{"compound": "Ca3Pd4P4", "space_group": "Immm", "system": "(121) surface", "method": "r2SCAN", "adsorption energy of intact H2S (r²SCAN) [eV]": -0.57}
{"compound": "rammelsbergite (NiAs2)", "space_group": "Pnnm", "system": "(101) face", "method": "r2SCAN", "adsorption energy of intact H2S (r²SCAN) [eV]": -0.12}